DFT results

According to DFT-r2SCAN, trigonal MoOsIrB (space group P-3m1) has a conventional cell volume (8 atoms) of 102.6 Å³.